Computed values

monoclinic Ag2Au3Cd3 (space group C2/m)
functional: MS-PBEl
remark: doubtful: it includes the strain energy of another functional's geometry
excess enthalpy over a mechanical mixture of Cmmm Au3Ag and Cmmm Cd3Ag: -114.7 meV atom⁻¹